[PBE0] CaF2 (space group Fm-3m), Y on Ca's site next to Y on Ca's site (remark: the host may rearrange around Y_Ca–Y_Ca(-1); the host may rearrange around Y_Ca(-1)): binding energy (positive if they attract) (Y_Ca(-1) + Y_Ca(0) → Y_Ca–Y_Ca(-1)) = 1.12 eV